| crystal | space group | case | method | remark | result |
|---|---|---|---|---|---|
| Y2IrAuAl4 intermetallic | #38 | - | DFT-r2SCAN | - | unscreened plasma energy of free electrons 3.74 eV; least unscreened plasma energy over polarisations 2.55 eV; lowest plasmon 15.29 eV; plasmonic quality −ε1/ε2 at 633 nm 0.03; sunlight absorbed by an opaque piece 46 %; daylight through a 10 nm film 24 % |
| Sn2As2Te5 | #164 | Va_As defect, in the growth regime where the defect forms most readily | r²SCAN+rVV10 with HSE06 band edges | Its formation energy is below zero at every Fermi level, so either the crystal takes up this defect in bulk, or a competing phase that would limit it isn't listed | formation energy with Fermi level at valence band top (charge 0) -0.31 eV; formation energy with Fermi level at valence band top (charge -1) -0.31 eV; formation energy with Fermi level at valence band top (charge -2) -0.31 eV; formation energy with Fermi level at valence band top (charge -3) -0.30 eV |